Computed values

RuNbO4 in Cmmm, No. 65; LDA; volume of the unit cell 129.7 Å³; number of atoms in the cell 12
Fe4Pt9Au3 in Pm-3m, No. 221; r²SCAN; cell volume V 482.2 Å³; number of atoms in the cell 32
HfTiZr2O8 in I-42m, No. 121; GGA-PBE; unit-cell volume 269.3 Å³; number of formula units Z 2
Ge2Bi2SeSTe3 in Cm; GGA-PBEsol; unit cell volume 521.1 Å³; number of formula units Z 2
K3TlCl4 in Pm-3m, No. 221; optB86b-vdW; unit-cell volume (Z = 1) 248.9 Å³
BaMgRhSi in P4/nmm, No. 129; r²SCAN; cell volume 219.2 Å³; number of formula units Z 2; volume per atom 27.40 Å³
SrZrN2 in R-3m, No. 166; GGA-PBE; unit-cell volume (hexagonal axes, 12 atoms) 176.9 Å³
LaAg2Al2 in I4/mmm, No. 139; r²SCAN; unit cell volume (10 atoms) 214.7 Å³
MnAu in Pm-3m, No. 221; LDA (remark: not the ground state); volume of the conventional unit cell 30.33 Å³; number of formula units Z 1
Pd2Cd in P-1, No. 2; HSE; cell volume 98.42 Å³; number of atoms in the cell 6; volume per atom 16.40 Å³
LaBiAl2O6 in R32; SevenNet-0 (machine-learned potential); cell volume V (hexagonal axes, 30 atoms) 332.5 Å³
hexagonal-diamond germanium in P63/mmc, No. 194; PET-MAD-S 1.6 (machine-learned potential); unit-cell volume (4 atoms) 92.12 Å³
ScPtAs in F-43m, No. 216; r2SCAN+rVV10; volume of the conventional unit cell 228.2 Å³; number of atoms in the cell 12
V5Ru2Fe in I4/mmm; r²SCAN; unit cell volume 203.6 Å³; number of atoms in the cell 16; volume per atom 12.73 Å³
Ca(HSO4)2 in P-1, No. 2; r2SCAN+rVV10; cell volume V (Z = 1) 162.2 Å³
GaAlP2 in I-42d; PBEsol+D3(BJ); volume of the conventional unit cell 321.5 Å³; number of formula units Z 4; volume per atom 20.09 Å³